Computed values

Within HSE06, Ca2NbO6Sc in C2/m, monoclinic is found to have a calculated band gap Eg of 4.7 eV.
Within HSE06, the (100) surface of C20H26O16Zn2 in P-1 (ending in Zn over O, from the bulk band edges) is found to have a surface ionisation energy of 6.8 eV.
Within r2SCAN, CGeSnY4 in Cmcm, orthorhombic is found to have a principal EFG component Vzz at the Sn site of -8.20 ×10²¹ V/m², an electric field gradient asymmetry η at the tin nucleus of 0.01, a principal EFG component Vzz at the Ge site of -5.63 ×10²¹ V/m², an electric field gradient asymmetry η at the germanium nucleus of 0.05, a magnitude of e²qQ/h at the Ge site of 26.7 MHz and a Ge NQR frequency ν_NQR (highest line) of 4.44 MHz.
FIrTe in P3m1, trigonal was studied in rev-vdW-DF2 (remark: without LO-TO splitting), where its ω_max(Γ) equals 265 cm^-1.
Within r2SCAN+rVV10, HfSb4Sc3 in Cmmm, orthorhombic is found to have a stiffness coefficient c44 of 31.6 GPa, a stiffness coefficient c55 of 82.3 GPa and a stiffness coefficient c66 of 31.6 GPa.
V4W5Mo in C2/m was studied in r2SCAN, where its density of states at the Fermi level with spin-orbit coupling equals 0.64 per eV per atom.
F8Pd2Ru in C2/m, monoclinic was studied in r2SCAN, where its energy separation to the next valence band of the same spin equals 0.63 eV.
Within EAM (force field), Co6TaTi in Pmm2, orthorhombic (-1% biaxial strain parallel to (001)) is found to have an average volume per atom of 12 Å³ per atom.
Within r2SCAN+rVV10, Ca2N2Pt in C2/m, monoclinic is found to have a ΔHf of -0.8 eV per atom.
Within PBEsol, CuGa2Mn in P4/mmm, tetragonal is found to have a B0 of 135 GPa.
the ZrN(100)/NaMgF3(101) interface was studied in r2SCAN+rVV10, where its shortest distance across the interface equals 2.29 Å and its interfacial dipole shift equals 0.06 eV.
Within r2SCAN, AsGeZr in Pnma, orthorhombic is found to have an optical dielectric constant (real part, 633 nm) of 15 and an imaginary part of the relative permittivity at 633 nm of 14.
amorphous Ge29As22Te49 was studied in r2SCAN+rVV10 (remark: a learned potential made the glass; this method failed its lab check; its conductivities tend to be low), where its vibrational thermal conductivity at 600 K in the Allen–Feldman model equals 0.143 W/m·K.
Ba4Ga5InSi2 in Imm2, orthorhombic was studied in r2SCAN+D3(BJ)-ATM, where its ΔHf equals -0.5 eV per atom.
A cobalt vacancy in AgCoO2 (silver cobaltite) in P6_3/mmc, hexagonal was studied in r2SCAN with HSE06 band edges, where its ε(3-/2-) − Ev equals 2.13 eV and its Ec − ε(3-/2-) equals 0.63 eV.
Within r2SCAN, B2NP in I-42d, tetragonal (pressure: 3 GPa) is found to have a lowest q = 0 optical phonon frequency ν_opt (minus sign if imaginary) of 413.6 cm^-1, an average lattice thermal conductivity at 300 K of 201.9 W/m·K, a κL (⊥ c, 300 K) of 208.1 W/m·K, a c-axis lattice thermal conductivity at 300 K of 189.4 W/m·K and an isotropic average of the lattice thermal conductivity tensor at 300 K in the absence of isotopic disorder of 218.3 W/m·K.